| formula | symmetry | theory | result |
|---|---|---|---|
| CsNiGe₂Te₆ | P312, no. 149 | r2SCAN+rVV10 | unit cell volume 356.2 Å³; number of formula units Z 1 |
| Cs₂KAlAs₂ | Pccm, no. 49 | r2SCAN+rVV10 | unit cell volume (12 atoms) 404.3 Å³; volume per atom 33.69 Å³ |
| La3Pt | Cmcm | DFT-r2SCAN | unit cell volume (16 atoms) 518.1 Å³ |
| HfFe7Co16Sn7P | F-43m | DFT-r2SCAN | unit cell volume (128 atoms) 1692 Å³ |
| NaPdUSe3 | Cmcm | DFT-r2SCAN | unit cell volume (24 atoms) 579.6 Å³ |
| MgZn₇O₈ | Amm2, no. 38 | DFT-PBEsol | cell volume V 376.9 Å³; number of formula units Z 2; volume per atom 11.78 Å³ |
| CsAlS₂ | Fd3̄m, no. 227 | WC | cell volume V (Z = 8) 1040 Å³; volume per atom 32.50 Å³ |
| ZrCoGe₂ | P4/nmm, no. 129 | HSEsol | unit cell volume 123.6 Å³; number of atoms in the cell 8; volume per atom 15.45 Å³ |
| FeB (iron monoboride) | I4₁/amd, no. 141 | DFT (LDA) | unit cell volume 121.0 Å³; number of formula units Z 8 |
| SrZrAu₂ | P4/mmm, no. 123 | AM05 | unit-cell volume 91.50 Å³; number of formula units Z 1; volume per atom 22.87 Å³ |
| LiBeScN₂ | P3m1, no. 156 | DFT-r2SCAN | unit-cell volume (5 atoms) 43.70 Å³ |
| MgB2O4 | Cccm | DFT-HSE06 | unit cell volume (Z = 4) 228.7 Å³ |
| RbKZnSi | Amm2, no. 38 | DFT-HSE06 | cell volume V (16 atoms) 530.4 Å³; volume per atom 33.15 Å³ |
| CaCuBi | F4̄3m, no. 216 | DFT-r2SCAN | cell volume V (12 atoms) 293.0 Å³ |
| Rb2Ag(SCN)3 | P21/c | DFT-r2SCAN | unit cell volume (Z = 4) 1107 Å³; volume per atom 23.06 Å³ |
| Ta₃NbPt | Cm, no. 8 | DFT-PBEsol | volume of the conventional unit cell (Z = 2) 170.4 Å³ |
| ZrMn₄Si₂ | P4₂/mnm, no. 136 | DFT-r2SCAN | volume of the conventional unit cell (Z = 2) 198.5 Å³ |
| Pb₂SnCd₂Se₅ | R3m, no. 160 | DFT-PBEsol | unit cell volume (hexagonal axes) 760.1 Å³; number of atoms in the cell 30 |
| KGaBr₃ | R3c, no. 161 | PET-OMat-S (machine-learned potential) | volume of the conventional unit cell (hexagonal axes) 951.0 Å³; number of formula units Z 6 |
| BN | F-43m | PET-OMat-S+D3(BJ) (machine-learned potential) | volume of the conventional unit cell (Z = 4) 46.83 Å³ |
| CuInAlTe₄ | P1̄, no. 2 | r2SCAN+rVV10 | unit cell volume (56 atoms) 1732 Å³ |
| tetragonal SrNbO₃ | - | DFT-PBEsol | cell volume V 257.9 Å³; number of formula units Z 4 |
| ZnCd₃O₄ | Pm3̄m, no. 221 | DFT-PBEsol | unit cell volume 98.89 Å³; number of formula units Z 1 |
| Al₆SbP₂As₃ | P31m, no. 157 | GFN1-xTB (tight binding) | unit-cell volume (Z = 1) 263.1 Å³ |
| Hf₂ZrAgN | P4/mmm, no. 123 | PET-OMat-S (machine-learned potential) | conventional cell volume 87.37 Å³; number of formula units Z 1; volume per atom 17.47 Å³ |
| W₃MoO₁₂ | Cm, no. 8 | DFT-r2SCAN | unit cell volume 449.5 Å³; number of formula units Z 2 |
| YAg₂Al₃ | P6/mmm, no. 191 | TPSS | volume of the conventional unit cell 111.8 Å³; number of formula units Z 1 |
| gamma-titanium monoaluminide | - | OFR2 | cell volume (Z = 1) 31.72 Å³ |
| Ca₃GaAlGe₂ | Imm2, no. 44 | DFT-r2SCAN | unit cell volume 340.9 Å³; number of formula units Z 2; volume per atom 24.35 Å³ |
| rhombohedral cesium tribromogermanate | - | r2SCAN+rVV10 | cell volume V (hexagonal axes, 15 atoms) 522.6 Å³ |
| ZrIr2Ga | I4/mmm | MACE-MPA-0 (machine-learned potential) | unit cell volume (8 atoms) 128.3 Å³ |
| PtCu₂Al₂ | P3m1, no. 156 | DFT-r2SCAN | unit cell volume 73.30 Å³; number of atoms in the cell 5; volume per atom 14.66 Å³ |